IrPt₃Zn₄ (P4/mmm, no. 123) by DFT-r2SCAN => elastic constant C11 330 GPa, elastic constant C12 114 GPa, elastic constant C13 183 GPa, elastic constant C33 218 GPa, elastic constant C44 91.1 GPa, elastic constant C66 66.9 GPa
NbSn2 (Fddd) by DFT-r2SCAN => ΔHf -0.11 eV/atom
HgSbAs (C2/m, no. 12) by r2SCAN+rVV10 => theoretical bandgap energy 0.00 eV
β-Si3N4 (P63/m), Al on Si's site next to Si on N's site by DFT-HSE06 (remark: Al_Si–Si_N(+4) may not be converged) => E(4+/2+) - E_VBM 0.41 eV, E_CBM - E(4+/2+) 5.37 eV
Ca₃PdIn₃Ge₂ (P6̄2m, no. 189) by DFT-r2SCAN => interband imaginary permittivity ε″ at 0.5 eV 17, interband imaginary permittivity ε″ at 0.75 eV 21, interband imaginary permittivity ε″ at 1 eV 22, interband imaginary permittivity ε″ at 1.25 eV 28, interband imaginary permittivity ε″ at 1.5 eV 27, interband imaginary permittivity ε″ at 2 eV 30
CuInZrSe₃ (Cmcm, no. 63) by DFT-r2SCAN => ⟨V_Bader⟩(Cu) 13.4 Å3, ⟨V_Bader⟩(In) 26.4 Å3, ⟨V_Bader⟩(Zr) 13.5 Å3, ⟨V_Bader⟩(Se) 29.1 Å3
MgAu₂ (C2/m, no. 12) by DFT-r2SCAN => C_abs/V of a small sphere in water (400–700 nm) 21 μm²/μm³, C_abs/V of a small sphere in water (700–1350 nm) 2.3 μm²/μm³
Tl₂MnNp₂Se₆ (C2/m, no. 12) by r2SCAN+rVV10 shifted to the HSE06 gap => theoretical absorption onset relative to the band gap 0.11 eV, E_onset (direct absorption, α = 10/μm) 2.11 eV, absorption coefficient at 589 nm from direct transitions 9.8 per μm, photovoltaic efficiency limit of a 0.5 μm film from direct optical transitions 26.5 %
Y4SbAs2Te (P2/m) by r2SCAN+rVV10 => L* 64, CIE 1976 a* coordinate 0.00, CIELAB b* (+ yellow, − blue) -3, metric chroma C*ab 3
NaLuS₂ (101̄4)/KBiS₂ (101̄1) stack by r2SCAN+rVV10 with HSE06 band edges => VBM of NaLuS₂ relative to KBiS₂ -0.319 eV, CBM of NaLuS₂ relative to KBiS₂ 1.24 eV
Tb₃InS₆(010) slab (Pnnm, no. 58), a half-occupied layer of In termination above S, from the bulk band edges by DFT-r2SCAN (remark: 4f levels left out) => surface ionization potential 6.40 eV
BaSr₃O₃ (Imm2, no. 44) by SevenNet-l3i5 (machine-learned potential) => ΔHf -2.13 eV/atom